{"compound": "orthorhombic La3Tl5", "space_group": "Cmcm", "method": "r²SCAN", "elastic constant C11 [GPa]": 81.8, "elastic constant C12 [GPa]": 38.0, "elastic constant C13 [GPa]": 42.5, "elastic constant C22 [GPa]": 85.5, "elastic constant C23 [GPa]": 33.7, "elastic constant C33 [GPa]": 84.9}
{"compound": "orthorhombic V15Au", "space_group": "Pmmm", "method": "r²SCAN", "elastic constant C44 [GPa]": 56.4, "elastic constant C55 [GPa]": 60.3, "elastic constant C66 [GPa]": 61.0}
{"compound": "orthorhombic PdCu3Al2", "space_group": "Fddd", "method": "r²SCAN", "elastic constant C11 [GPa]": 281, "elastic constant C12 [GPa]": 124, "elastic constant C13 [GPa]": 63.3, "elastic constant C22 [GPa]": 217, "elastic constant C23 [GPa]": 126, "elastic constant C33 [GPa]": 283}
{"compound": "Mg3MnSe4", "space_group": "Pmn21", "method": "r2SCAN+rVV10", "elastic constant C11 [GPa]": 74.8, "elastic constant C12 [GPa]": 44.0, "elastic constant C13 [GPa]": 38.2, "elastic constant C22 [GPa]": 74.7, "elastic constant C23 [GPa]": 38.2, "elastic constant C33 [GPa]": 77.5}
{"compound": "monoclinic CaS3O10", "space_group": "P2_1/c", "method": "r²SCAN", "elastic constant C11 [GPa]": 61.4, "elastic constant C12 [GPa]": 22.9, "elastic constant C13 [GPa]": 10.1, "elastic constant C22 [GPa]": 55.7, "elastic constant C23 [GPa]": 22.3, "elastic constant C33 [GPa]": 55.5}
{"compound": "monoclinic Ca2Au2InAl3", "space_group": "Cm", "method": "r²SCAN", "elastic constant C11 [GPa]": 115, "elastic constant C12 [GPa]": 50.9, "elastic constant C13 [GPa]": 29.7, "elastic constant C22 [GPa]": 142, "elastic constant C23 [GPa]": 67.5, "elastic constant C33 [GPa]": 113}
{"compound": "Mg5Rh6Zn", "space_group": "Immm", "method": "r²SCAN", "elastic constant C11 [GPa]": 236, "elastic constant C12 [GPa]": 102, "elastic constant C13 [GPa]": 69.5, "elastic constant C22 [GPa]": 204, "elastic constant C23 [GPa]": 103, "elastic constant C33 [GPa]": 236}
{"compound": "triclinic Tl2GeS3", "space_group": "P-1", "method": "r2SCAN+rVV10", "elastic constant C45 [GPa]": -0.6, "elastic constant C46 [GPa]": 0.5, "elastic constant C56 [GPa]": -0.3}
{"compound": "monoclinic Zr6C3O2", "space_group": "C2/m", "method": "r²SCAN", "elastic constant C11 [GPa]": 361, "elastic constant C12 [GPa]": 115, "elastic constant C13 [GPa]": 117, "elastic constant C22 [GPa]": 361, "elastic constant C23 [GPa]": 111, "elastic constant C33 [GPa]": 323}
{"compound": "monoclinic Ag2PtO4", "space_group": "C2/m", "method": "r²SCAN", "elastic constant C11 [GPa]": 97.3, "elastic constant C12 [GPa]": 51.3, "elastic constant C13 [GPa]": 79.7, "elastic constant C22 [GPa]": 213, "elastic constant C23 [GPa]": 82.9, "elastic constant C33 [GPa]": 171}
{"compound": "rhombohedral NiIrTe6", "space_group": "R-3", "method": "r²SCAN", "elastic constant C11 [GPa]": 119, "elastic constant C12 [GPa]": 39.6, "elastic constant C13 [GPa]": 54.1, "elastic constant C33 [GPa]": 105, "elastic constant C44 [GPa]": 11.0, "elastic constant C14 [GPa]": 8.9}
{"compound": "rhombohedral TaMo6", "space_group": "R-3", "method": "r²SCAN", "elastic constant C11 [GPa]": 418, "elastic constant C12 [GPa]": 178, "elastic constant C13 [GPa]": 197, "elastic constant C33 [GPa]": 388, "elastic constant C44 [GPa]": 139, "elastic constant C14 [GPa]": -15.1}